Compound	Theory	Remark	Harmonic heat capacity at 500 K [J g⁻¹ K⁻¹]	Harmonic heat capacity at 600 K [J g⁻¹ K⁻¹]
glassy Al31.4Ti5Ta1.9O61.8	r2SCAN+rVV10	a learned potential made the glass	0.865	0.909
glassy B–Mg–Al–Si–O (23.4 at.% B, 7.8 at.% Mg, 7.4 at.% Al, 2.5 at.% Si and 58.9 at.% O)	r2SCAN+rVV10	a learned potential made the glass	1.14	1.22
amorphous B69N31 at 2.935 g/cm³	r2SCAN+rVV10	a learned potential made the glass	1.45	1.61
glassy SiN0.953 (3.1 g/cm3)	r2SCAN+rVV10	a learned potential made the glass	0.930	0.992